Calculated properties

Crystal, Space group, Theory, Result
SnO2 (tin dioxide), P42/nmc, r2SCAN+rVV10, unit cell volume (Z = 2) 67.65 Å³; volume per atom 11.27 Å³
BaPdAg2, R-3m, DFT-LDA, unit cell volume (hexagonal axes) 289.9 Å³; number of formula units Z 3
DyMn2O6, P-31m, DFT (PBEsol), unit cell volume 97.08 Å³; number of formula units Z 1
CuAgI2, P-4m2, MACE-MPA-0 (machine-learned potential), unit cell volume 128.3 Å³; number of atoms in the cell 4; volume per atom 32.08 Å³
MgNi2Be2, I4/mmm, r2SCAN meta-GGA, unit cell volume 114.7 Å³; number of atoms in the cell 10
CsYTi2O6, P4/mmm, DFT (PBE), unit cell volume (Z = 1) 124.8 Å³
LiSeS7, Cm, vdW-DF2, unit cell volume 437.7 Å³; number of atoms in the cell 18
YbRuO3, Pnma, DFT (PBEsol), unit cell volume 220.9 Å³; number of formula units Z 4
D022 TaGa3, -, DFT (PBE), unit cell volume 129.3 Å³; number of atoms in the cell 8
LiSbSn2O6, R3, DFT (PBE), "unit cell volume (hexagonal axes, Z = 3) 389.2 Å³"
hcp Pd, P63/mmc, GFN1-xTB (tight binding), unit cell volume 31.76 Å³; number of atoms in the cell 2
PuTe2Se, Cmcm, r2SCAN+rVV10, unit cell volume (Z = 4) 453.0 Å³; volume per atom 28.31 Å³